Calculated properties

DFT (r2SCAN) gives bilayer Ruddlesden–Popper La$_3$Ni$_2$O$_7$ in Cmcm an energy above hull of 0.0 meV/atom and a density of 7.12 g/cm³. DFT (r2SCAN) gives LiPuO$_2$(PO$_4$) in P$\bar{1}$ an energy above hull of 0.0 meV/atom, a cohesive energy of 5.43 eV/atom, a density of 5.28 g/cm³ and a formation energy with spin-orbit coupling of -2.655 eV/atom. r²SCAN+U+rVV10 predicts that Ag$_2$FeBr$_4$ in I$\bar{4}$2m has an energy above hull of 80 meV/atom and a density of 4.77 g/cm³. r²SCAN+rVV10 gives Ba$_2$TbInS$_5$ in Cmc2$_1$ (remark: 4f levels left out) an energy above hull of 5 meV/atom and a density of 4.92 g/cm³. DFT (r2SCAN) predicts that BaSrCd$_2$F$_8$ in I$\bar{4}$ has an energy above hull of 49 meV/atom, a cohesive energy of 4.39 eV/atom and a density of 5.28 g/cm³. r²SCAN+U gives CsGdMnO$_3$ in Cmcm an energy above hull of 54 meV/atom and a density of 5.60 g/cm³. r²SCAN+rVV10 predicts that Cs$_2$CeIn$_2$As$_4$ in C2/m has an energy above hull of 5 meV/atom, a cohesive energy of 3.41 eV/atom and a density of 5.43 g/cm³. r²SCAN+U predicts that BaNiRu$_2$O$_8$ in C2/m has an energy above hull of 88 meV/atom and a density of 4.73 g/cm³.